Computed values

1. PbZr3Si4O16 in Cm, no. 8: r2SCAN+rVV10 net magnetic moment 0.00 μB per formula unit
2. Ru3O5F in Cmmm, no. 65: DFT-PBE magnetic moment 0.00 μB/formula unit
3. Ti3Sn4OsO16 in Pmmm, no. 47: r2SCAN+rVV10 magnetic moment 0.00 μB per formula unit
4. Sc3Mn2PtGe3 in Amm2, no. 38: DFT-r2SCAN net moment m per formula unit 0.00 μ_B